{"compound": "Ag3Se3Y", "space_group": "R-3, rhombohedral", "system": "carriers: electrons", "method": "PBEsol, with HSE06's band energies", "electron mobility from full matrix elements, along the best axis [cm²/(V s)]": 450, "electron mobility in the basal plane, where the crystal is tetragonal, trigonal or hexagonal [cm²/(V s)]": 340, "electron mobility along c, where the crystal is tetragonal, trigonal or hexagonal [cm²/(V s)]": 450, "weighted electron mobility, the mobility times the density-of-states mass to the power 3/2 [cm²/(V s)]": 28, "momentum relaxation time of electrons [fs]": 39, "size of the Seebeck coefficient with 10¹⁸ electrons per cm³, by that model [μV/K]": 250}